Simulation summary

Compound, Symmetry, Theory, Remark, Result, expt.
tetragonal Ni5Pt4, "I4/mmm, no. 139", r2SCAN, -, density 15.4 g/cm^3, -
Fe2Pd2Pt, I4/mmm, r2SCAN, -, density 12.29 g/cm^3; energy relative to the most stable decomposition products 2 meV atom⁻¹; cohesive energy (E_coh) 4.86 eV/atom; DOS at EF 0.58 per eV per atom, -
tetragonal PrPd2As2, "I4/mmm, no. 139", PBEsol, -, density 8.91 g/cm^3; energy relative to the most stable decomposition products 29 meV atom⁻¹; DOS at EF 0.30 per eV per atom, -
cubic K2LiSb3O9, "Pn-3, no. 201", r2SCAN, -, density 4.66 g/cm^3; energy relative to the most stable decomposition products 39 meV atom⁻¹; cohesive energy (E_coh) 4.17 eV/atom, -
beta-digallium triselenide, "Cc, no. 9", r²SCAN+rVV10, -, density 5.08 g/cm^3; energy relative to the most stable decomposition products -24 meV atom⁻¹; cohesive energy (E_coh) 3.53 eV/atom, Ga2Se3 (phase not stated): cohesive energy 3.37 eV per atom (heats of formation)
monoclinic AlBSF4, "P21, no. 4", r²SCAN+rVV10, -, density 2.63 g/cm^3; energy relative to the most stable decomposition products 66 meV atom⁻¹; cohesive energy (E_coh) 5.24 eV/atom, -
AgInSe2, R-3m, r²SCAN+rVV10, -, density 7.13 g/cm^3; cohesive energy (E_coh) 3.28 eV/atom; DOS at EF 0.166 per eV per atom, "AgInSe2 (I-42d): cohesive energy 3.122 eV per atom (mass spectrometry); AgInSe2 (chalcopyrite, I-42d): density 5.81 g/cm³ (X-ray)"
hexagonal Lu2Cl3I3, "P-6, no. 174", PBEsol, -, density 5.344 g/cm^3; nearest-neighbor distance averaged over all atoms 2.802 Å; length of lattice vector a 8.964 Å; unit-cell parameter c 3.738 Å; mean Lu-site bond distance (CN = 9) 3.123 Å, -
Ge22Te58Se20 glass (at.%), -, r²SCAN+rVV10, a learned potential made the glass, density 5.090 g/cm^3; E 17.143 GPa; average coordination number 2.460; average bond length 2.597 Å; formation energy per atom -0.002 eV/atom, -
"TiO2–PbO glass (60 mol% TiO2, 40 mol% PbO)", -, r²SCAN+rVV10, a learned potential made the glass, density 5.95 g/cm^3, -
monoclinic HfNbO4, "C2/m, no. 12", r2SCAN, -, density 7.64 g/cm^3; energy relative to the most stable decomposition products 70 meV atom⁻¹; cohesive energy (E_coh) 7.26 eV/atom, -
rhombohedral barium silicofluoride, "R-3, no. 148", r2SCAN, -, density 4.47 g/cm^3; cohesive energy (E_coh) 5.34 eV/atom, BaSiF6 (R-3m): density 4.29 g/cm³ (294 K)
tetragonal TiAu6, "P4/n, no. 85", r2SCAN, -, density 17.01 g/cm^3; energy relative to the most stable decomposition products 8 meV atom⁻¹; cohesive energy (E_coh) 3.81 eV/atom; DOS at EF 0.34 per eV per atom, -
monoclinic CI2OS, "P21/c, no. 14", rVV10, -, density 3.700 g/cm^3; nearest-neighbor distance averaged over all atoms 1.793 Å; length of lattice vector a 6.232 Å; lattice constant b 11.02 Å; unit-cell parameter c 8.226 Å; β angle of the conventional unit cell 94.37 deg, -
NdCu3S3, P-31m, HSE06, -, density 5.49 g/cm^3; energy relative to the most stable decomposition products 7 meV atom⁻¹, -
Li3Mg4Ni, P4/mmm, r2SCAN, -, density 1.97 g/cm^3; energy relative to the most stable decomposition products 24 meV atom⁻¹; cohesive energy (E_coh) 2.08 eV/atom; DOS at EF 0.35 per eV per atom, -